DFT results

Within r2SCAN with spin–orbit coupling, holes in Zn3InAlO6 (R3m) is found to have a Seebeck coefficient at 900 K and a carrier concentration of 1e+18 cm⁻³ of 747 uV/K, a Seebeck coefficient at 900 K and a carrier concentration of 1e+19 cm⁻³ of 549 uV/K, a Seebeck coefficient at 900 K and a carrier concentration of 1e+20 cm⁻³ of 352 uV/K and a Seebeck coefficient at 900 K and a carrier concentration of 1e+21 cm⁻³ of 166 uV/K.

Holes in BaSrAuSb (F-43m) was studied in HSE06 with spin–orbit coupling, where its Seebeck coefficient at 900 K and a carrier concentration of 1e+18 cm⁻³ equals 236 uV/K, its Seebeck coefficient at 900 K and a carrier concentration of 1e+19 cm⁻³ equals 471 uV/K, its Seebeck coefficient at 900 K and a carrier concentration of 1e+20 cm⁻³ equals 291 uV/K and its Seebeck coefficient at 900 K and a carrier concentration of 1e+21 cm⁻³ equals 122 uV/K.

Electrons in Cs3ReO5 (Cmcm) was studied in HSE06 with spin–orbit coupling, where its Seebeck coefficient at 900 K and a carrier concentration of 1e+18 cm⁻³ equals -740 uV/K, its Seebeck coefficient at 900 K and a carrier concentration of 1e+19 cm⁻³ equals -542 uV/K, its Seebeck coefficient at 900 K and a carrier concentration of 1e+20 cm⁻³ equals -343 uV/K and its Seebeck coefficient at 900 K and a carrier concentration of 1e+21 cm⁻³ equals -145 uV/K.

Within r2SCAN with spin–orbit coupling, hole carriers in tetragonal ordered MgTe0.2Se0.8 (I-4m2, No. 119) is found to have a Seebeck coefficient at 900 K and a carrier concentration of 1e+18 cm⁻³ of 723 uV/K, a Seebeck coefficient at 900 K and a carrier concentration of 1e+19 cm⁻³ of 524 uV/K, a Seebeck coefficient at 900 K and a carrier concentration of 1e+20 cm⁻³ of 325 uV/K and a Seebeck coefficient at 900 K and a carrier concentration of 1e+21 cm⁻³ of 120 uV/K.

Electrons in C2H10Ce2F10N2 (C2/c) was studied in r2SCAN with spin–orbit coupling (remark: The electrons are so heavy that they may hop rather than move in bands, which the calculation assumes), where its Seebeck coefficient at 900 K and a carrier concentration of 1e+18 cm⁻³ equals -912 uV/K, its Seebeck coefficient at 900 K and a carrier concentration of 1e+19 cm⁻³ equals -713 uV/K, its Seebeck coefficient at 900 K and a carrier concentration of 1e+20 cm⁻³ equals -515 uV/K and its Seebeck coefficient at 900 K and a carrier concentration of 1e+21 cm⁻³ equals -316 uV/K.

Within r2SCAN with spin–orbit coupling, hole carriers in orthorhombic Ba3Se2S (Immm, No. 71) is found to have a Seebeck coefficient at 900 K and a carrier concentration of 1e+18 cm⁻³ of 757 uV/K, a Seebeck coefficient at 900 K and a carrier concentration of 1e+19 cm⁻³ of 559 uV/K, a Seebeck coefficient at 900 K and a carrier concentration of 1e+20 cm⁻³ of 363 uV/K and a Seebeck coefficient at 900 K and a carrier concentration of 1e+21 cm⁻³ of 180 uV/K.

Within r2SCAN with spin–orbit coupling, electrons in Zr2Ni2AlBi (I-42d) (remark: The undoped crystal's own electrons and holes change the coefficient by 10 μV/K or more up to 10¹⁸ per cm³ at 600 K and up to 10¹⁹ at 900 K, and the second set's often at heavier doping and lower temperature too. Those values hang on the gap, and on giving electrons and holes the same relaxation time. HSE06 gives these bands a gap of 0.68 eV) is found to have a Seebeck coefficient at 900 K and a carrier concentration of 1e+18 cm⁻³ of -325 uV/K, a Seebeck coefficient at 900 K and a carrier concentration of 1e+19 cm⁻³ of -382 uV/K, a Seebeck coefficient at 900 K and a carrier concentration of 1e+20 cm⁻³ of -312 uV/K and a Seebeck coefficient at 900 K and a carrier concentration of 1e+21 cm⁻³ of -138 uV/K.

Holes in BaErCuS3 (Cmcm) was studied in DFT-HSE06, where its Seebeck coefficient at 900 K and a carrier concentration of 1e+18 cm⁻³ equals 704 uV/K, its Seebeck coefficient at 900 K and a carrier concentration of 1e+19 cm⁻³ equals 506 uV/K, its Seebeck coefficient at 900 K and a carrier concentration of 1e+20 cm⁻³ equals 313 uV/K and its Seebeck coefficient at 900 K and a carrier concentration of 1e+21 cm⁻³ equals 141 uV/K.

Within HSE06 with spin–orbit coupling, hole carriers in hexagonal MoNiP2 (P63/mmc, No. 194) is found to have a Seebeck coefficient at 900 K and a carrier concentration of 1e+20 cm⁻³ of -2 uV/K and a Seebeck coefficient at 900 K and a carrier concentration of 1e+21 cm⁻³ of 4 uV/K.

Within r2SCAN with spin–orbit coupling, conduction electrons in tetragonal BaCaSi (P4/nmm, No. 129) (remark: The undoped crystal's own electrons and holes change the coefficient by 10 μV/K or more up to 10¹⁸ per cm³ at 300 K, up to 10¹⁹ at 600 K and up to 10¹⁹ at 900 K, and the second set's often at heavier doping and lower temperature too. Those values hang on the gap, and on giving electrons and holes the same relaxation time. r2SCAN usually makes a gap too narrow. HSE06 gives these bands a gap of 0.44 eV) is found to have a Seebeck coefficient at 900 K and a carrier concentration of 1e+18 cm⁻³ of -103 uV/K, a Seebeck coefficient at 900 K and a carrier concentration of 1e+19 cm⁻³ of -124 uV/K and a Seebeck coefficient at 900 K and a carrier concentration of 1e+20 cm⁻³ of -128 uV/K.

Conduction electrons in orthorhombic KLiO (Cmce, No. 64) was studied in HSE06 with spin–orbit coupling, where its Seebeck coefficient at 900 K and a carrier concentration of 1e+18 cm⁻³ equals -539 uV/K, its Seebeck coefficient at 900 K and a carrier concentration of 1e+19 cm⁻³ equals -343 uV/K and its Seebeck coefficient at 900 K and a carrier concentration of 1e+20 cm⁻³ equals -160 uV/K.

Conduction electrons in tetragonal ordered BeSe0.5S0.5 (I-42d, No. 122) was studied in HSE06 with spin–orbit coupling, where its Seebeck coefficient at 900 K and a carrier concentration of 1e+18 cm⁻³ equals -608 uV/K, its Seebeck coefficient at 900 K and a carrier concentration of 1e+19 cm⁻³ equals -411 uV/K, its Seebeck coefficient at 900 K and a carrier concentration of 1e+20 cm⁻³ equals -220 uV/K and its Seebeck coefficient at 900 K and a carrier concentration of 1e+21 cm⁻³ equals -71 uV/K.